Simulation summary

crystal	symmetry	functional	ΔE$_f$ [eV per atom]	measured
NaAlGeSe$_3$	#11	r2SCAN+rVV10	-0.9	-
yttrium rhodium iridium silicide Y$_2$Rh$_3$IrSi$_4$	#115	r²SCAN	-1.2	-
phosphoric acid	#14	r2SCAN+rVV10	-1.6	formation enthalpy = -1279 kJ/mol (monoclinic)
C$_6$H$_{10}$O$_6$	#5	r2SCAN+rVV10	-0.6	-
Sn$_6$SSe$_5$	#12	GGA-PBEsol	-0.4	-
LiMg4InS6	C2/m	HSE06	-1.4	-
CsTl$_3$(SeO$_3$)$_2$	#147	r²SCAN	-1.0	-
La$_4$Zn$_4$Si$_3$Ge	#5	r²SCAN	-0.7	-
Hf$_2$Cu$_3$Ga intermetallic	#166	r²SCAN	-0.2	-
Nd3Fe5O12	Ia-3d	r2SCAN+U	-2.5	-
thallium aluminum antimonide TlAlSb$_2$	#122	HSE06+D3	0.0	-
Rh$_3$Zn$_7$ intermetallic	#12	r²SCAN	-0.4	-
sodium thulium bismuth telluride Na$_3$Tm$_2$BiTe$_6$	#12	r2SCAN+rVV10	-1.2	-
Ni$_2$Zr$_3$B$_2$N$_3$	#139	r²SCAN	-1.3	-
indium tin sulfide In$_3$SnS$_6$	#11	r2SCAN+rVV10	-0.6	-
BaSr(SO$_4$)$_2$	#164	r²SCAN	-2.4	-